Crystal	Space group	System	Method	Remark	Result
Ba2AuGe	P21/m	-	r²SCAN	-	reflectivity at 450 nm 37 %; reflectivity at 550 nm 41 %; reflectivity at 633 nm 40 %; reflectivity at 650 nm 41 %
Lu<sub>3</sub>ScO<sub>6</sub>	R-3, #148	temperature: 600 K	r²SCAN	-	ω at 50% κ<sub>ph</sub> accumulation 55 cm-1; ω at 90% κ<sub>ph</sub> accumulation 104 cm-1
CsY<sub>2</sub>AsS<sub>2</sub>	P-3m1, #164	neutral S vacancy	r²SCAN	-	vacancy-induced change in total magnetic moment 1.04 Bohr magnetons
NbRhGe	F-43m	-	r²SCAN	-	static dielectric constant κ 29.2
Pt<sub>8</sub>PdAl<sub>2</sub>	P-1, #2	neutral Al vacancy, periodic cell with 33 atoms	r²SCAN	-	average outward breathing displacement of the defect's nearest neighbours -0.037 Å; maximum host-atom displacement 0.154 Å
Sr2NiRhO6	Fm-3m	-	r2SCAN+U	-	valence-band separation E<sub>v1</sub> − E<sub>v2</sub> within the VBM spin channel 0.00 eV
Lu<sub>2</sub>CoAl<sub>3</sub>	P6<sub>3</sub>/mmc, #194	-	r²SCAN	-	main component V<sub>zz</sub> of the EFG tensor at Lu 6.97 ×10²¹ V/m²; quadrupole asymmetry parameter for lutetium 0.06; magnitude of e²qQ/h at the Lu site 588 MHz; highest zero-field quadrupole resonance frequency of the Lu nuclei 126 MHz; main component V<sub>zz</sub> of the EFG tensor at Co -2.00 ×10²¹ V/m²; quadrupole asymmetry parameter for cobalt 0.93
CrS	P6<sub>3</sub>/mmc, #194	-	HSE06	-	computed band-gap energy 0.00 eV
Ag<sub>3</sub>Br<sub>2</sub>Cl<sub>2</sub>	P-1, #2	-	MACE-MPA-0 (machine-learned potential)	-	atomic volume 27.0 Å³ per atom
Mn(CO<sub>3</sub>)<sub>2</sub>	P2<sub>1</sub>/c, #14	-	r2SCAN+U	-	spontaneous magnetization 0.39 T
MgPt<sub>9</sub>Sn<sub>2</sub>	P4/mmm, #123	-	r²SCAN	-	product of resistivity and electron mean free path along the least favourable axis 29.0 ×10⁻¹⁶ Ω m²
c-In<sub>2</sub>O<sub>3</sub>	-	complex of a Mo substitutional on In and a Mg substitutional on In	HSE06	-	association energy (E<sub>F</sub> = E<sub>v</sub> + E<sub>g</sub>/2, > 0 is attractive) 1.22 eV; association energy (n-type limit, E<sub>F</sub> = E<sub>c</sub>, > 0 is attractive) 0.57 eV; association energy (neutral pair from neutral constituents, > 0 is attractive) 2.41 eV
amorphous 50GeO<sub>2</sub>·50PbO	-	-	r2SCAN+rVV10	a learned potential made the glass	harmonic phonon specific heat at 500 K 0.342 kJ/(kg K); harmonic phonon specific heat at 600 K 0.352 kJ/(kg K)
amorphous C<sub>80</sub>H<sub>20</sub> (at.%, 2.340 g/cm3)	-	-	r2SCAN+rVV10	a learned potential made the glass	harmonic phonon specific heat at 500 K 1.40 kJ/(kg K); harmonic phonon specific heat at 600 K 1.60 kJ/(kg K)
Mg2CdZn2S5	I-4m2	holes	HSE06 + spin-orbit coupling	-	S (300 K, doping 1e+18 cm⁻³) 632 μV/K; S (300 K, doping 1e+19 cm⁻³) 434 μV/K; S (300 K, doping 1e+20 cm⁻³) 240 μV/K; S (300 K, doping 1e+21 cm⁻³) 79 μV/K
SrAgGe<sub>2</sub>O<sub>6</sub>	C2/c, #15	-	r²SCAN	-	CBM effective mass 11.00 mₑ